Formula, Space group, Case, Theory, Remark, Result, experiment
Ba2SnVO6, I4/mmm, -, r²SCAN+U shifted to the HSE06 gap, -, refractive index at long wavelengths 2.11; electronic permittivity 4.46; refractive index at 589 nm 2.17; birefringence at long wavelengths 0.120; birefringence at 589 nm 0.141; Abbe number 25, -
cubic RhBiSe, P213, -, PBEsol+DMFT, -, largest lasting moment of a d shell in the paramagnet 0.000 μB; largest instantaneous moment of a d shell 1.162 μB, -
YVO4, I41/amd, -, HSE06+BSE, -, binding energy of the lowest direct exciton 1.082 eV; energy of the lowest bright exciton 3.916 eV; refractive index at 589 nm with excitons 2.119, "refractive index 2.1 (tetragonal, single crystal, average index)"
trigonal ordered Zr0.2Ti0.8Se2, P-3m1, at 2 GPa, rVV10, -, density of states within about 0.4 eV of the Fermi level 0.391 states/eV per atom, -
Sr4CaTe5, I4/mmm, "(112) surface, ending in half a plane of CaTe over SrTe", r²SCAN+rVV10, -, surface energy 0.53 J/m2, -
monoclinic Ge(SO4)2·2H2O, P21/c, -, r2SCAN meta-GGA, -, r2SCAN gap without the coupling 5.17 eV, -
monoclinic FePdPt, C2/c, -, r2SCAN meta-GGA, -, site moments (Fe) 3.40 μB; site moments (Pd) 0.28 μB; site moments (Pt) 0.35 μB, -
Sc2GeAt2, R-3m, -, r²SCAN+rVV10 shifted to the HSE06 gap, -, computed onset above band gap 0.87 eV; onset of direct absorption at 10 per μm 1.30 eV; efficiency of an ideal solar cell 0.5 μm thick by direct absorption 4.7 %, -
tetragonal Li4LaPd2, P42/mnm, (100) face, r2SCAN meta-GGA, -, surface energy 0.73 J/m2, -
rhombohedral YbPb2P2, R-3m, -, r²SCAN+rVV10, -, states at the Fermi level 0.14 per eV per atom, -
cubic Sr2RhTaO6, Fm-3m, -, r2SCAN meta-GGA, -, energy above hull 9 meV/atom; cohesive energy 6.14 eV/atom; density 7.33 g/cm³; formation energy with spin-orbit coupling -2.740 eV/atom, -
orthorhombic WNi3Rh4, Pmma, -, r2SCAN meta-GGA, -, net moment 0.33 μB/atom, -
tetragonal Ti5Cu3, P4/mmm, "neutral vacant Ti site (site 3 of 3), 32-atom cell, Cu-rich", r2SCAN meta-GGA, -, defect formation energy 3.10 eV, -
tetragonal LaEuIr2B2N2, P4mm, -, r2SCAN meta-GGA, -, states at the Fermi level per eV per atom of its element (N 2p) 0.11, -
monoclinic Zr2IrGa, P21/m, -, r2SCAN meta-GGA, -, unscreened plasma energy of free electrons 2.75 eV; least unscreened plasma energy over polarisations 2.17 eV; sunlight absorbed by an opaque piece 46 %; daylight through a 10 nm film 24 %; mean interband ε2 from 800 to 2500 nm 34, -
wurtz-stannite Cu2MgSiS4, -, vacant Cu site, HSE06 hybrid DFT, -, transition level above valence band (0/-1) 0.21 eV; transition level below conduction band (0/-1) 2.85 eV, -
Zr9Pd11, I4/m, -, r2SCAN meta-GGA, -, nearest neighbours (Zr–Pd) 2.73 Å, -
LiYLuF7, Amm2, -, DFT (PBEsol), -, lowest optical phonon at the zone centre (negative if imaginary) -256.2 cm⁻¹; mean electronic relative permittivity 2.096; long-wavelength refractive index (mean over directions) 1.448, -
orthorhombic Ti3Si, Cmcm, "As on the Si site, 1 in 8", DFT-LDA, doubtful: it includes the strain energy of another functional's geometry, substitution energy -0.32 eV, -
monoclinic Cu2MgSiSeS3, Cm, -, r2SCAN meta-GGA, -, hole mass (along b) 0.96 m_e; hole mass (at 3° from c) 1.3 m_e; hole mass (at 3° from the normal to the bc plane) 1.6 m_e, -
"melt-quenched amorphous germanium-arsenic-selenium (5 at.% Ge, 51 at.% As and 44 at.% Se)", -, -, HSE06 hybrid DFT, a learned potential made the glass, computed gap without tail states 1.986 eV, -
Hf2ZrPd4Sb4, I-42m, holes, HSE06 + SOC, -, highest power factor over relaxation time (300 K) 19 ×10¹⁰ W/(m K² s); highest power factor over relaxation time (600 K) 50 ×10¹⁰ W/(m K² s); highest power factor over relaxation time (900 K) 73 ×10¹⁰ W/(m K² s), -
hexagonal Ba4Ge3S9Cl2, P63, on the r2SCAN+rVV10 structure, r²SCAN0, -, computed band gap 4.73 eV, band gap 2.91 eV (hexagonal)
KInBrCl, P4mm, -, r²SCAN+rVV10, -, mean Bader basin volume (K) 22.6 Å³; mean Bader basin volume (In) 31.7 Å³; mean Bader basin volume (Br) 39.3 Å³; mean Bader basin volume (Cl) 38.2 Å³, -